First-principles data

| Crystal | Symmetry | Functional | Result |
|---|---|---|---|
| Rb3YNp2S6 | C2/m | r2SCAN+rVV10 | magnetisation 0.28 T |
| Cu4Zn2Si2TeSe7 | P1 | HSE06 hybrid DFT | volume 22 Å³ per atom |